Simulation summary

Within GGA-PBEsol, TaIr2Cu in I4/mmm (+1.6% biaxial strain in the (001) plane) is found to have a softest optical mode frequency at q = 0 (negative if unstable) of 138.7 1/cm. Within r²SCAN, ZrGeO4 in I41/a (at 600 K) is found to have a median heat-carrier MFP of 14 nm, a κ-weighted median phonon speed of 3.6 km/s and a median lifetime of heat-carrying phonons of 3.3 ps. Within r²SCAN, Fe₂YSiP in I4mm is found to have a D(E_F) of 0.51 per eV per atom. rubidium cerium neptunium sulfide (Rb₄CeNp₃S₈) in R3̄m was studied in r²SCAN+rVV10, where its absolute local spin moment on Ce including SOC equals 1.03 μ_B, its absolute local spin moment on Np including SOC equals 3.51 μ_B and its total spin magnetic moment with spin-orbit coupling equals 12.60 μB per formula unit. Within r²SCAN+U, Sr16Ni15RuO48 in P1 is found to have a modulus of elasticity in shear of 49 GPa and a modulus of elasticity of 125 GPa. Ba₄PtZn₃ intermetallic in Pmm2 was studied in r²SCAN, where its reflection dip wavelength λ_dip equals 440 nm and its reflectivity at the dip equals 35 %. Within r²SCAN+SOC, ZrRuFeAl intermetallic in F4̄3m is found to have an electronic DOS in a window of about ±0.2 eV centered on the Fermi energy of 0.895 states/eV per atom, a largest local magnetic moment (spin contribution) of 1.121 μ_B and a maximum absolute local orbital moment of 0.056 μ_B. Within PET-OMat-S (machine-learned potential), Sc₄Pt₃Zn intermetallic in P4/mmm (+1.6% biaxial strain in the (001) plane, other dimensions held) is found to have an E_strained − E_unstrained of 7.509 meV/atom and a ⟨σ_∥⟩ (tension positive) of 4.008 GPa. Within r²SCAN, Co₄Zn₉ intermetallic in I4̄3m is found to have a ħω_p of 4.18 eV, a √⟨v_F²⟩ of 4.65 ×10⁵ m/s, a ρλ of 20.5 ×10⁻¹⁶ Ω m² and a spin polarization P of the electric current of 95 %. calcium aluminum telluride (CaAl₄Te₇) in Pmn2₁ (at 300 K) was studied in r²SCAN+rVV10, where its lattice contribution to the thermal conductivity along a within one grain of size 100 nm equals 0.69 W/(m K), its lattice contribution to the thermal conductivity along b within one grain of size 100 nm equals 1.2 W/(m K) and its c-axis lattice thermal conductivity of a single 100 nm grain equals 1.2 W/(m K). Within r²SCAN+rVV10 with HSE06 band edges, a Bi₄Se₃(0001) contact to CdSnAs₂(110) (remark: this method failed a lab check: a barrier's change between two metals on one substrate) is found to have a Schottky barrier height for electrons of -0.203 eV and a Schottky barrier height for holes of 0.394 eV. Within r²SCAN, calcium silver antimonide (CaAgSb) in Pnma (at 300 K) is found to have a phonon frequency below which 50% of the heat is carried for a grain size of 100 nm of 38 1/cm and a phonon frequency below which 90% of the heat is carried for a grain size of 100 nm of 169 1/cm.